First-principles data

crystal  space group  method  remark  result
ZnGe13Si17P  Pm  r2SCAN  -  unit-cell volume (Z = 1) 675.2 Å³
rocksalt sodium fluoride  Fm-3m  PBEsol  -  unit cell volume 99.13 Å³; number of formula units Z 4
CaZrO2S  P4/mmm  PBEsol  -  unit cell volume (Z = 1) 85.43 Å³
AlNb2Mo  Immm  LDA  -  unit cell volume (8 atoms) 129.1 Å³
W6FeP2  P-4m2  r2SCAN  -  volume of the conventional unit cell 132.4 Å³; number of atoms in the cell 9
Pb2HfZrO6  R3  r2SCAN  -  cell volume (hexagonal axes) 431.1 Å³; number of formula units Z 3
TiZr3O8  Pmm2  PBE  -  unit-cell volume 136.2 Å³; number of formula units Z 1
In4SbAs3  Cm  optB88-vdW  -  cell volume V 1014 Å³; number of formula units Z 4
Ta2BS2  P-3m1  r2SCAN+rVV10  -  volume of the conventional unit cell 82.70 Å³; number of atoms in the cell 5; volume per atom 16.54 Å³
Y5Si2Sb  I4/mcm  r2SCAN  -  volume of the unit cell 825.6 Å³; number of atoms in the cell 32; volume per atom 25.80 Å³
LaPd  P21/m  PBEsol  doubtful: it relaxed to a cell whose proportions differ from the given one's by over 8%  cell volume V (4 atoms) 98.06 Å³
Sn3Al  P-6m2  PET-OMat-S (machine-learned potential)  -  unit-cell volume 102.7 Å³; number of formula units Z 1
ZrW3C4  R-3m  r2SCAN  -  unit cell volume (hexagonal axes) 262.2 Å³; number of atoms in the cell 24
NiGa3  P4/mmm  r2SCAN  -  unit cell volume 59.12 Å³; number of atoms in the cell 4
W3MoS4Te2Se2  Pm  rev-vdW-DF2  -  cell volume 245.7 Å³; number of formula units Z 1
CCr2  P-3m1  r2SCAN  -  cell volume V 29.13 Å³; number of atoms in the cell 3; volume per atom 9.711 Å³
LiAc2AgO4  P4/mmm  r2SCAN  -  unit cell volume (Z = 1) 129.1 Å³; volume per atom 16.14 Å³
Cu2Sb-type manganese aluminum germanide  -  MACE-MPA-0 (machine-learned potential)  -  conventional cell volume 88.23 Å³; number of atoms in the cell 6; volume per atom 14.70 Å³
TlInP2Se6  P-1  r2SCAN+rVV10  -  unit cell volume 533.0 Å³; number of atoms in the cell 20
NaAlF4  P21/m  r2SCAN  -  cell volume V 266.6 Å³; number of atoms in the cell 24
Ag2CdSnSTe3  Cc  r2SCAN  -  unit cell volume (32 atoms) 1003 Å³
SrZn3Ga  I4mm  WC  -  unit cell volume 189.2 Å³; number of atoms in the cell 10; volume per atom 18.92 Å³
Mg4ClF7  Pm  r2SCAN  doubtful: two programs disagree under PBEsol  unit-cell volume (12 atoms) 163.8 Å³
CrTaO3F2  Cmcm  PBE+U  -  unit-cell volume (28 atoms) 381.6 Å³
V2Al3  C2/m  MS-PBEl  -  conventional cell volume 145.9 Å³; number of formula units Z 2
InAl3C3  P-6m2  MACE-MPA-0 (machine-learned potential)  -  cell volume (Z = 1) 95.60 Å³
SrMgTe2  R-3m  PET-OMAD-S (machine-learned potential)  -  unit-cell volume (hexagonal axes) 365.9 Å³; number of atoms in the cell 12
mercury selenide  R-3  r2SCAN  -  unit cell volume (hexagonal axes, 36 atoms) 1252 Å³; volume per atom 34.79 Å³
Mn3Se2  P4mm  r2SCAN  doubtful  volume of the unit cell 102.7 Å³; number of atoms in the cell 5
SmPO4  P21/c  HSEsol  -  unit-cell volume 278.2 Å³; number of atoms in the cell 24
silicon carbide  R3m  rev-vdW-DF2  -  unit cell volume (hexagonal axes, 12 atoms) 180.8 Å³
Ba2ZnSeO6  Fm-3m  r2SCAN+D3(BJ)  -  unit-cell volume 501.6 Å³; number of formula units Z 4